Computed values

monoclinic Ca₃MgTi₈F₄₀ (space group Cm, #8) by PBE0 → total magnetic moment 0.00 μB per formula unit
tetragonal BaAg₆As₂ (space group P4/mmm, #123) by r2SCAN → net moment 0.00 μB/formula unit
cubic BaTi₂Al₂₀ (space group Fd3̄m, #227) by r2SCAN → total spin moment 0.00 μB per formula unit
orthorhombic SrCdB₈O₁₄ (space group Pmn2₁, #31) by r2SCAN → total magnetic moment per formula unit 0.00 μB
cubic ScRhGa₃ (space group Pm3̄m, #221) by r2SCAN → magnetic moment 0.00 μB/formula unit
triclinic Bi₂₄RuAs₇S₄₈ (space group P1, #1) by r2SCAN+rVV10 (remark: the magnetic order is undecided) → total magnetic moment per formula unit 1.00 μB
tetragonal V₂CrPd (space group P4/mmm, #123) by r2SCAN → net moment per formula unit 1.89 μB
Ge2TeS6 (space group C2221) by r2SCAN+rVV10 → net magnetic moment 0.00 μB per formula unit